Au2PdGa (P4/mmm) by r²SCAN → R at λ = 450 nm 45 %, R at λ = 550 nm 54 %, R at λ = 633 nm 58 %, R at λ = 650 nm 58 %
double perovskite BYNO, barium 3d5/2 core state by HSE06 → binding energy relative to the valence band maximum 773.57 eV
TlAlV2O8 (thallium aluminum vanadium oxide) (C2/m) by r²SCAN → me* 2.50 m0
Sr3AuAl3Si2 (strontium gold aluminum silicide) (P-62m) by r²SCAN → minimum Al–Si interatomic distance 2.83 Å, minimum Au–Al interatomic distance 2.85 Å, minimum Sr–Au interatomic distance 3.08 Å
SnIrS3 (tin iridium sulfide) (P21/m) by r²SCAN+rVV10 → stiffness matrix element C44 13.3 GPa, stiffness matrix element C55 15.6 GPa, stiffness matrix element C66 39.8 GPa, stiffness matrix element C15 1.9 GPa, stiffness matrix element C25 1.0 GPa, stiffness matrix element C35 1.6 GPa
La5YO9 (lanthanum yttrium oxide) (P31m) by HSE06 → formation energy -3.53 eV/atom
pyrochlore Hg2Ta2O7 by r²SCANh → theoretical band gap 1.89 eV; vs observed: band gap 1.8 eV (n-type electrode)
MgCdSe2 (magnesium cadmium selenide) (Cm) by r²SCAN+rVV10 → per-atom electron population of the occupied Cd(4d) states 10, occupied Cd 4d band center relative to the valence band maximum -7.53 eV, per-atom electron population of the occupied Se(4p) states 5.3, occupied Se 4p band center relative to the valence band maximum -1.72 eV
CaCu2Al3 (P6/mmm) by r²SCAN → B0 89 GPa
Y2BiO2 (yttrium bismuth oxide) (I4/mmm) by r²SCAN → C_abs/V of a small sphere in water (400–700 nm) 27 μm²/μm³, C_abs/V of a small sphere in water (700–1350 nm) 2.9 μm²/μm³
MnScInTe3 (manganese scandium indium telluride) (Cmcm) by r²SCAN+rVV10 → shear modulus 13.7 GPa, modulus of elasticity in tension 35.6 GPa, ν 0.30, volumetric mass density 5.69 g/cm3, B 28.3 GPa, A^U 4.2
IrNiO4 (iridium nickel oxide) (I41md), (110) surface plane, 8.8 Å film by PBEsol → surface formation energy 1.59 J/m2
2H-tungsten diselenide, Ni_i defect by r²SCAN+rVV10 with HSE06 band edges (remark: further charges may be stable) → number of unpaired electrons in the +1 charge state 1, number of unpaired electrons in the 0 charge state 0.00
CaPd2Sb2 (calcium palladium antimonide) (I4/mmm) by r²SCAN → DOS at the Fermi level (SOC included) 0.35 per eV per atom
RbClF4 (C2/c) by r²SCAN + SOC → spin-orbit-induced spin splitting in the valence band 0.00 meV, valence-band spin-splitting constant 0.00 eV Å, conduction-band spin splitting 0.00 meV, conduction-band spin-splitting constant α 0.00 eV Å
CaZn2(O2)(PO4)2 (Pbcn) by r²SCAN → formation energy -2.12 eV/atom